Crystal  Symmetry  System  Theory  Remark  Result  experiment
SrRuO₄  I4₁/a, no. 88  (001)-oriented surface, top layer 2 O, then SrRu, from the bulk band edges  r2SCAN meta-GGA  -  surface electron affinity 4.53 eV  -
Y₂PtTe  R3m, no. 160  (11-20)-oriented surface, film thickness 6.2 Å  MVS  -  surface electron affinity 3.09 eV  -
CaSn₄Te₅  I4/mmm, no. 139  (001)-oriented surface, top layer SnTe, then SnTe and CaTe, from the bulk band edges  r2SCAN+rVV10  -  surface electron affinity 3.55 eV  -
pyroxene CaZnGe₂O₆  -  (001)-oriented surface, film thickness 5.2 Å  EV93  -  surface electron affinity 3.34 eV  -
Cu₂ZnGeTeS₃  Cm, no. 8  (20-1)-oriented surface, top layer Cu₂TeS, then Ge, from the bulk band edges  HSE06 hybrid DFT  -  surface electron affinity 4.69 eV  -
double perovskite Cs₂NaInF₆  -  (110)-oriented surface, top layer 2 F, then Cs₂NaInF₂, from the bulk band edges  HSE06 hybrid DFT  -  surface electron affinity 1.99 eV  -
FeTeO₃F  P2₁/c, no. 14  (001)-oriented surface, film thickness 6.2 Å  r2SCAN meta-GGA  not the ground state  surface electron affinity 4.45 eV  -
CaNbF7  P21/m  (11-1) surface, ending in F over 3 F, from the bulk band edges  r2SCAN meta-GGA  -  surface electron affinity 4.69 eV  -
barium metatitanate (BaTiO₃)  C222₁, no. 20  (110)-oriented surface, top layer BaO (out of Ba₂Ti₂O₂), then 2 O, BaTi₂O (out of Ba₂Ti₂O₂) and 4 O, from the bulk band edges  HSE06 hybrid DFT  -  surface electron affinity 1.48 eV  BaTiO3 (phase not stated): surface electron affinity = 3.82 eV (conduction band minimum relative to vacuum)
Ba5P4  Cmce  (001) surface, ending in 2 Ba over P, from the bulk band edges  r2SCAN+rVV10  -  surface electron affinity 0.88 eV  -
CaMn2O4  Pbcm  (010) surface, ending in 2 O over 2 Mn, from the bulk band edges  r2SCAN+U  -  surface electron affinity 4.68 eV  -
CaMgSbI  -  free-standing 2D crystal  r2SCAN meta-GGA  -  electron affinity 3.53 eV  -
Zn3Mo2O9  P21/m  (010) surface, ending in half a plane of Zn over 2 O, from the bulk band edges  r2SCAN meta-GGA  -  surface electron affinity 3.81 eV  -
C₃H₉F₆N₃O₂V₂  P222₁, no. 17  (110)-oriented surface, top layer HF, then HF and H₂F, from the bulk band edges  HSE06 hybrid DFT  -  surface electron affinity 2.97 eV  -
Sr₃BiP  Pnma, no. 62  (100)-oriented surface, top layer 2 Sr, then Bi, from the bulk band edges  HSE06 hybrid DFT  -  surface electron affinity 1.40 eV  -
SrCu₂(SeO₃)₂Cl₂  P2₁, no. 4  (001)-oriented surface, top layer Cu, then SeO₂Cl, from the bulk band edges  HSE06 hybrid DFT  -  surface electron affinity 4.43 eV  -